DFT results

crystal & symmetry & functional & result \\
\hline
CFLa & C2/m & r2SCAN meta-GGA & unit cell volume (12 atoms) 199.0 Å³ \\
FeO4Os & P-42_1m & r²SCAN+U & cell volume V (Z = 2) 127.8 Å³; volume per atom 10.65 Å³ \\
GeRu3Si2Ta3 & P-62m & DFT (PBEsol) & unit cell volume 132.2 Å³; number of atoms in the cell 9; volume per atom 14.68 Å³ \\
Rb2Tl2BrCl5 & I4mm & MACE-MPA-0 (machine-learned potential) & unit-cell volume 754.0 Å³; number of formula units Z 2 \\
diiron silicide & P-3m1 & TM & unit cell volume 62.70 Å³; number of atoms in the cell 6 \\
Y4Sb2PSe & P2/m & r²SCAN+rVV10 & cell volume V 209.8 Å³; number of atoms in the cell 8 \\
calcium zinc oxysulfide & P6_3mc & r2SCAN meta-GGA & cell volume 137.9 Å³; number of formula units Z 2; volume per atom 17.24 Å³ \\
Ca4ReN4 & P-1 & r2SCAN meta-GGA & conventional cell volume 275.4 Å³; number of atoms in the cell 18; volume per atom 15.30 Å³ \\
Pd3ScSn & Cmcm & r2SCAN meta-GGA & volume of the conventional unit cell 338.2 Å³; number of formula units Z 4; volume per atom 16.91 Å³ \\
Pd5TeY & P4/mmm & DFT (PBEsol) & conventional cell volume (7 atoms) 124.5 Å³ \\
Sn2Ti & I4/mcm & r2SCAN meta-GGA & cell volume 276.0 Å³; number of atoms in the cell 12 \\
Ag2HgSe4Si & I-42m & DFT (PBEsol) & volume of the conventional unit cell 401.8 Å³; number of formula units Z 2 \\
HfZr2S6 & I4/mmm & DFT (PBE) & cell volume V (18 atoms) 365.8 Å³; volume per atom 20.32 Å³ \\
C8Sc3V6 & R-3 & r2SCAN meta-GGA & volume of the unit cell (hexagonal axes, 51 atoms) 543.7 Å³ \\
AgMgPd2 & Fm-3m & HSE06 hybrid DFT & unit-cell volume 256.5 Å³; number of atoms in the cell 16; volume per atom 16.03 Å³ \\
B2Hf2Zn & Cmmm & r2SCAN meta-GGA & volume of the conventional unit cell 130.0 Å³; number of atoms in the cell 10 \\